Calculated properties

Calculations on monoclinic Cl1 In1 S4 Sb2 (C2/m, #12) with r2SCAN+rVV10 yield a unit cell volume of 778.6 Å³ and a number of formula units Z of 4.
Calculations on AlLa (Pm-3m) with DFT-PBEsol yield a unit cell volume of 52.82 Å³ and a number of atoms in the cell of 2.
Calculations on Na2Ti6O13 (C2/m) with DFT (r2SCAN) yield a unit cell volume (Z = 2) of 511.6 Å³ and a volume per atom of 12.18 Å³.
With DFT-PBEsol, we obtain for tetragonal Ag1 Co1 Hf4 (P4/mmm, #123) a unit cell volume (6 atoms) of 110.8 Å³.